First-principles data

DFT-r2SCAN gives Ge1 Ni1 P1 [Pmn2₁, No. 31] an atomic volume of 14.4 Å³ per atom.

r²SCAN+rVV10 gives the (11-20) surface of ilmenite NiTiO3 [R-3] (7.5 Å film) (remark: not the ground state) a surface IP of 6.59 eV.

DFT-PBEsol predicts that In2SnSe5 [P1] has a theoretical minimum direct energy gap of 0.762 eV.

DFT-r2SCAN predicts that Cu2 Mn1 S8 Ti3 [R-3m, No. 166] has an absolute value of the nuclear quadrupole coupling constant of manganese of 4.13 MHz, a highest-frequency Mn NQR line of 1.24 MHz, a principal EFG component Vzz at the Ti site of 1.87 ×10²¹ V/m², an EFG asymmetry parameter η at the Ti site of 0.30, an absolute value of the nuclear quadrupole coupling constant of titanium of 11.1 MHz and a highest-frequency Ti NQR line of 2.37 MHz.

r²SCAN+rVV10 with HSE06 band edges gives a V_Ba center in Ag1 As1 Ba1 [P6₃/mmc, No. 194] an acceptor level (0/−) above Ev of 0.01 eV, an acceptor level (0/−) below Ec of 0.68 eV, a double acceptor level (−/2−) above Ev of 0.02 eV and a double acceptor level (−/2−) below Ec of 0.67 eV.

DFT-HSE06 gives Al_Hf–Y_Hf in monoclinic hafnium oxide [P2₁/c, No. 14] (remark: the host may rearrange around Al_Hf–Y_Hf(0)) a binding energy of the complex (energy cost of separating the pair) for neutral defects of 1.71 eV.

DFT-r2SCAN gives SrAgP [P-6m2] a mass density of 5.306 g/cm^3, an average nearest-neighbor distance of 2.783 Å, an a-axis length of 4.362 Å, a lattice constant c of 4.302 Å and an Ag-site bond length averaged over the 3 nearest neighbours of 2.518 Å.

DFT-r2SCAN gives Ga2 Pd1 Y1 Zn1 [I-4m2, No. 119] a bare plasma frequency ωpl of 5.71 eV, a Fermi velocity vF (rms) of 6.67 ×10⁵ m/s, a ρλ of 11.3 ×10⁻¹⁶ Ω m², a minimum plasma frequency of 5.50 eV, a Drude plasma energy (maximum over directions) of 6.09 eV and a ρ0λ along the best axis of 9.95 ×10⁻¹⁶ Ω m².

r²SCAN+rVV10 predicts that C15H12N2OS [P-1] has an E above hull of 209 meV/atom, an E_coh of 5.18 eV per atom and a mass density of 1.50 g/cm^3.

SevenNet-0 (machine-learned potential) gives Al2 As5 Ga2 In1 [I-4m2, No. 119] an atomic volume of 24.7 Å³ per atom.

DFT-r2SCAN gives Ag2 Ba1 Ga1 Mg1 [Imm2, No. 44] an absolute value of the nuclear quadrupole coupling constant of magnesium of 4.33 MHz, a highest-frequency Mg NQR line of 1.21 MHz, a principal EFG component Vzz at the Ga site of -4.83 ×10²¹ V/m², an EFG asymmetry parameter η at the Ga site of 0.67, an absolute value of the nuclear quadrupole coupling constant of gallium of 20.0 MHz and a highest-frequency Ga NQR line of 10.7 MHz.

DFT-r2SCAN gives Ir3 La3 Si7 [Amm2, No. 38] a density of states at the Fermi energy of 0.40 per eV per atom.